Computed values

With HSE06, we obtain for trigonal YCuTe$_2$ (yttrium copper telluride) (P3m1, trigonal) a unit cell volume of 114.2 Å³ and a number of formula units Z of 1.

With r2SCAN, we obtain for hexagonal Ba-Pt compound BaPt (P6$_3$/mmc, hexagonal) a unit cell volume (8 atoms) of 306.5 Å³.

With HISS, we obtain for monoclinic ScO$_2$ (scandium oxide) (C2/m, monoclinic) a unit cell volume (12 atoms) of 124.9 Å³.

With r2SCAN, we obtain for orthorhombic Eu-Ni-Ga compound EuNi$_2$Ga$_3$ (Cmcm, orthorhombic) a unit cell volume of 394.6 Å³ and a number of formula units Z of 4.

With LDA, we obtain for orthorhombic KCa$_2$TaO$_5$ (potassium calcium tantalum oxide) (Immm, orthorhombic) a unit cell volume (18 atoms) of 247.6 Å³ and a volume per atom of 13.76 Å³.

Calculations on orthorhombic K$_2$AuP (potassium gold phosphide) (Cmcm, orthorhombic) with HSE06 yield a unit cell volume of 459.0 Å³ and a number of formula units Z of 4.

Calculations on hexagonal Cu-Sn compound CuSn (P6/mmm, hexagonal) with MACE-MPA-0 (machine-learned potential) yield a unit cell volume (Z = 3) of 119.2 Å³.

Calculations on tetragonal MgAl$_2$GeN$_4$ (I$\bar{4}$2m, tetragonal) with PBEsol yield a unit cell volume of 177.5 Å³, a number of formula units Z of 2 and a volume per atom of 11.09 Å³.

With r2SCAN, we obtain for RhO(OH) (Pmn21) a unit cell volume (8 atoms) of 66.08 Å³.

With r2SCAN+U, we obtain for monoclinic Ba$_8$Co$_8$O$_{23}$ (barium cobalt oxide) (Cm, monoclinic) a unit cell volume (Z = 2) of 1042 Å³.

Calculations on HfGa2Al (I4/mmm) with r2SCAN+SOC yield a unit cell volume of 133.5 Å³ and a number of formula units Z of 2.

Calculations on monoclinic AgGeSiTe$_4$ (P2/c, monoclinic) with r2SCAN+rVV10 yield a unit cell volume of 867.4 Å³ and a number of atoms in the cell of 28.

Calculations on monoclinic ScTaP$_2$Cl$_2$ (P2/m, monoclinic) with PBE+D3(BJ) yield a unit cell volume (6 atoms) of 121.4 Å³.

With r2SCAN, we obtain for tetragonal Y-Ni-Pd compound Y$_3$NiPd$_2$ (P4/mmm, tetragonal) a unit cell volume (6 atoms) of 124.0 Å³.

Calculations on half-Heusler ErNiSb with HSEsol yield a unit cell volume of 239.9 Å³ and a number of formula units Z of 4.

Calculations on Fe2Si (P-3m1) with SevenNet-l3i5 (machine-learned potential) yield a unit cell volume of 64.66 Å³ and a number of formula units Z of 2.